Q: What does r²SCAN give for Mg3Ir3Ga2 [Immm]?
A: The avg. Bader charge (Mg) is 1.61 e, the avg. Bader charge (Ir) is -1.83 e and the avg. Bader charge (Ga) is 0.33 e.

Task: estimate the r²SCAN result for the (101) surface of TiAu4 [I4/m] (ending in half a plane of Ti over Au).
Answer: local magnetic moment of the topmost Ti atoms 1.01 μ_B